DFT-r2SCAN run on orthorhombic Sr₃CuFe₂O₈ (strontium copper iron oxide) (space group Pmmm, #47), (001) facet, top layer FeO₂, then Sr finished: work function = 6.1 eV
DFT-r2SCAN run on FeSi-type OsSi (space group P213), (100) surface, ending in Os over Si finished: work function = 4.8 eV
HSE06+D3(BJ) run on tetragonal HfTaSe (hafnium tantalum selenide) (space group P4/nmm, #129), nanosheet, layer count 1 finished: work function = 4.0 eV
DFT-r2SCAN run on orthorhombic Nb-Ni compound NbNi₄ (space group Imma, #74), (103) facet, spin-paired calculation finished: work function = 4.6 eV